Simulation summary

[r2SCAN meta-GGA] LaAl2 (lanthanum dialuminide) (space group P63/mmc, no. 194): bare plasma frequency ωpl = 3.58 eV, rms band velocity at the Fermi level = 3.82 ×10⁵ m/s, figure of merit ρ0λ = 16.1 ×10⁻¹⁶ Ω m², smallest principal plasma frequency = 3.42 eV, max. plasma freq. = 3.88 eV, ρλ product along the best axis = 14.3 ×10⁻¹⁶ Ω m²